DFT results

Formula; Symmetry; Functional; Result
TiZrSi2; Amm2; r2SCAN+D3(BJ)+SOC; "volume of the unit cell 128.2 Å³; number of formula units Z 2"
RuHfB; P-62m; optB88-vdW; cell volume (Z = 3) 118.5 Å³
Sc2CuSn; P4/mmm; optPBE-vdW; "volume of the conventional unit cell (4 atoms) 80.55 Å³; volume per atom 20.14 Å³"
AsCl7; R3m; r2SCAN+rVV10; "unit cell volume (hexagonal axes) 1110 Å³; number of atoms in the cell 24"